DFT results

Formula  Symmetry  Case  Theory  Remark  Defect formation energy with EF halfway between the VBM and CBM [eV]
α-silicon nitride  #159  As in an interstitial position (As_{i}), in the growth that favours it most  r2SCAN with HSE06 band edges  further charges may be stable  5.74
Sn(PF6)F  #1  O-on-F substitution (O_{F}), site 1a at 0.03 0.95 0.43, in the growth that favours it most  r2SCAN+rVV10 with HSE06 band edges  -  0.58